compound, symmetry, functional, enthalpy of formation [eV atom⁻¹]
orthorhombic Ga4Cu4La3, Immm, r²SCAN, -0.48
tetragonal Zr2ScMgC, P4/mmm, SCAN, -0.43